{"formula": "CoHf2Ir", "sg": "Fm-3m", "xc": "r²SCAN", "plasma frequency ω_p [eV]": 3.13, "rms band velocity at the Fermi level [×10⁵ m/s]": 4.65, "resistivity–mean free path product (ρλ) [×10⁻¹⁶ Ω m²]": 24.7}
{"formula": "Hf2N3Y", "sg": "P-3m1", "xc": "r²SCAN", "r2SCAN superconducting gap anisotropy on the Fermi surface [%]": 42, "clean-limit coherence length (r2SCAN) [nm]": 183, "intrinsic London penetration depth calculated with r²SCAN [nm]": 36, "λ⟨ω²⟩ (r2SCAN) [meV²]": 971, "r2SCAN logarithmically averaged phonon energy ħω_log [meV]": 29.1}
{"formula": "Cu2InGaS4", "sg": "I-4", "case": "-0.75% uniaxial strain along [110]", "xc": "PBEsol", "min. optical phonon freq. at Γ (imag. as negative) [cm⁻¹]": 75.82}
{"formula": "BiGa2Sc5", "sg": "I4/mcm", "xc": "r²SCAN", "density of electronic states at ε_F [per eV per atom]": 0.85}
{"formula": "Cl6Na2RbU", "sg": "R3", "xc": "r2SCAN+U", "closest Na–Cl contact distance [Å]": 2.75, "closest U–Cl contact distance [Å]": 2.78, "closest Rb–Cl contact distance [Å]": 3.19}
{"formula": "InPd2Pt", "sg": "P4/mmm", "xc": "rSCAN", "remark": "doubtful: it includes the strain energy of another functional's geometry", "formation energy [eV atom⁻¹]": -0.47}
{"formula": "Br8OPa2", "sg": "Immm", "xc": "HSE06", "computed lowest direct bandgap [eV]": 3.24, "computed band gap including spin-orbit coupling [eV]": 2.99, "computed minimum direct band gap with spin-orbit coupling [eV]": 2.99}
{"formula": "C-type scandium sesquioxide", "case": "nearest-neighbor N_O–Si_Sc pair", "xc": "HSE06", "remark": "N_O–Si_Sc(+6) may not be converged; the host may rearrange around N_O–Si_Sc(+6); shallow levels aren't counted", "highest thermodynamically stable charge state [e]": 6}
{"formula": "Ba2NiO6Te", "sg": "Fm-3m", "xc": "HSE06", "mean free path above which phonons carry half of the heat at 300 K (Boltzmann transport, HSE06) [nm]": 21.1, "τ_4ph⁻¹/τ_tot⁻¹ for heat-carrying phonons at T = 300 K (HSE06, Boltzmann equation) [%]": 11.7}
{"formula": "CuZn2InO4", "sg": "P-3m1", "xc": "r²SCAN", "volume [Å3/atom]": 12.7}
{"formula": "CaNbO6Sr2", "sg": "C2/m", "xc": "r²SCAN", "total magnetic moment per atom [Bohr magnetons per atom]": 0.10}
{"formula": "Pb2Ga(SeO3)2BrF2", "sg": "P21", "xc": "r²SCAN", "Bader partial charge averaged over Pb sites [e]": 1.47, "Bader partial charge averaged over Ga sites [e]": 2.13, "Bader partial charge averaged over Se sites [e]": 2.07, "Bader partial charge averaged over Br sites [e]": -0.63, "Bader partial charge averaged over O sites [e]": -1.16, "Bader partial charge averaged over F sites [e]": -0.79}
{"formula": "amorphous In19Ge13Se68", "xc": "r2SCAN+rVV10", "remark": "a learned potential made the glass; this method failed its lab check; its conductivities tend to be low", "AF thermal conductivity at 600 K [W/(m·K)]": 0.164}
{"formula": "amorphous Ho0.7Si0.3O1.65 on GaN", "xc": "r2SCAN with hybrid band edges", "remark": "a learned potential made the glass; 4f levels left out", "valence band offset (semiconductor relative to the insulator) [eV]": 1.08}
{"formula": "Ba2O4Pt", "sg": "Cmmm", "xc": "PBEsol", "min. optical phonon freq. at Γ (imag. as negative) [cm⁻¹]": 64.58}
{"formula": "Nb6O29Sr14", "sg": "P1", "xc": "r²SCAN", "electron occupation of the 4d subshell per niobium atom": 2.6, "centroid of the occupied Nb 4d PDOS (E_VBM = 0) [eV]": -3.34, "electron occupation of the 2p subshell per oxygen atom": 5.1, "centroid of the occupied O 2p PDOS (E_VBM = 0) [eV]": -1.84}